* ZnBeSe2 (I-42d, no. 122), point defect F(Se), under the most favorable growth conditions for the defect: r2SCAN with HSE06 band edges E_form (EF at midgap) 2.24 eV
* ordered CdTe0.25Se0.75 (R3m, no. 160), point defect Co(Cd), 3a site at x = 0, y = 0, z = 0, growth conditions giving the lowest defect formation energy: r2SCAN+rVV10 with HSE06 band edges E_form (EF at midgap) 0.15 eV